Simulation summary

## CdPb2I6 (P-31m)
r2SCAN+rVV10 shifted to the HSE06 gap results
real part of the refractive index at 589 nm with the electric field perpendicular to c: 2.59
refractive index for 589 nm light polarised parallel to the c-axis: 2.50